First-principles data

| Crystal | Symmetry | Functional | Result |
|---|---|---|---|
| Ag5BiSe6 | C2/m | r²SCAN | orbital-resolved DOS at EF for Ag 4d (eV⁻¹ per Ag atom) 0.21; orbital-resolved DOS at EF for Bi 6s (eV⁻¹ per Bi atom) 0.042; orbital-resolved DOS at EF for Bi 6p (eV⁻¹ per Bi atom) 0.18; orbital-resolved DOS at EF for Se 4p (eV⁻¹ per Se atom) 0.61 |
| TiZr2 | Pnma | r²SCAN | orbital-resolved DOS at EF for Zr 4d (eV⁻¹ per Zr atom) 0.84; orbital-resolved DOS at EF for Ti 3d (eV⁻¹ per Ti atom) 0.87 |
| CuGaInZr | Pmmm | r²SCAN | orbital-resolved DOS at EF for Zr 4d (eV⁻¹ per Zr atom) 0.71; orbital-resolved DOS at EF for Cu 3d (eV⁻¹ per Cu atom) 0.11; orbital-resolved DOS at EF for In 5s (eV⁻¹ per In atom) 0.016; orbital-resolved DOS at EF for In 5p (eV⁻¹ per In atom) 0.18; orbital-resolved DOS at EF for Ga 4s (eV⁻¹ per Ga atom) 0.012; orbital-resolved DOS at EF for Ga 4p (eV⁻¹ per Ga atom) 0.11 |
| Pd2Pt4V | C2/m | r²SCAN | orbital-resolved DOS at EF for V 3d (eV⁻¹ per V atom) 1.61; orbital-resolved DOS at EF for Pd 4d (eV⁻¹ per Pd atom) 0.57; orbital-resolved DOS at EF for Pt 5d (eV⁻¹ per Pt atom) 0.77 |
| Ba2RhAuGe | P4/nmm | r²SCAN | orbital-resolved DOS at EF for Ba 5d (eV⁻¹ per Ba atom) 0.68; orbital-resolved DOS at EF for Rh 4d (eV⁻¹ per Rh atom) 0.91; orbital-resolved DOS at EF for Au 5d (eV⁻¹ per Au atom) 0.022; orbital-resolved DOS at EF for Ge 4s (eV⁻¹ per Ge atom) 0.032; orbital-resolved DOS at EF for Ge 4p (eV⁻¹ per Ge atom) 0.42 |
| Pt2ScSn | Pmmn | r²SCAN | orbital-resolved DOS at EF for Sc 3d (eV⁻¹ per Sc atom) 0.61; orbital-resolved DOS at EF for Pt 5d (eV⁻¹ per Pt atom) 0.33; orbital-resolved DOS at EF for Sn 5s (eV⁻¹ per Sn atom) 0.057; orbital-resolved DOS at EF for Sn 5p (eV⁻¹ per Sn atom) 0.45 |
| SnTi4Zn | C2/m | r²SCAN | orbital-resolved DOS at EF for Ti 3d (eV⁻¹ per Ti atom) 0.66; orbital-resolved DOS at EF for Zn 3d (eV⁻¹ per Zn atom) 0.010; orbital-resolved DOS at EF for Sn 5s (eV⁻¹ per Sn atom) 0.005; orbital-resolved DOS at EF for Sn 5p (eV⁻¹ per Sn atom) 0.086 |
| Ca2MoNi3P4 | P-4m2 | r²SCAN | orbital-resolved DOS at EF for Ca 3d (eV⁻¹ per Ca atom) 0.15; orbital-resolved DOS at EF for Mo 4d (eV⁻¹ per Mo atom) 0.67; orbital-resolved DOS at EF for Ni 3d (eV⁻¹ per Ni atom) 0.30; orbital-resolved DOS at EF for P 3p (eV⁻¹ per P atom) 0.15 |
| Ir2LaSbSn | P4/nmm | r²SCAN | orbital-resolved DOS at EF for La 5d (eV⁻¹ per La atom) 0.54; orbital-resolved DOS at EF for La 4f (eV⁻¹ per La atom) 0.070; orbital-resolved DOS at EF for Ir 5d (eV⁻¹ per Ir atom) 0.33; orbital-resolved DOS at EF for Sn 5s (eV⁻¹ per Sn atom) 0.021; orbital-resolved DOS at EF for Sn 5p (eV⁻¹ per Sn atom) 0.27; orbital-resolved DOS at EF for Sb 5s (eV⁻¹ per Sb atom) 0.023 |
| Ba2Bi3Pd2 | Cmcm | r2SCAN+rVV10 | orbital-resolved DOS at EF for Ba 5d (eV⁻¹ per Ba atom) 0.30; orbital-resolved DOS at EF for Pd 4d (eV⁻¹ per Pd atom) 0.29; orbital-resolved DOS at EF for Bi 6s (eV⁻¹ per Bi atom) 0.022; orbital-resolved DOS at EF for Bi 6p (eV⁻¹ per Bi atom) 0.38 |
| HfNi9V2 | P4/mmm | r²SCAN | orbital-resolved DOS at EF for Hf 5d (eV⁻¹ per Hf atom) 0.17; orbital-resolved DOS at EF for V 3d (eV⁻¹ per V atom) 2.26; orbital-resolved DOS at EF for Ni 3d (eV⁻¹ per Ni atom) 0.42 |
| NbO6Sr3 | P2_1/c | r²SCAN | orbital-resolved DOS at EF for Sr 4d (eV⁻¹ per Sr atom) 0.032; orbital-resolved DOS at EF for Nb 4d (eV⁻¹ per Nb atom) 0.013; orbital-resolved DOS at EF for O 2p (eV⁻¹ per O atom) 0.48 |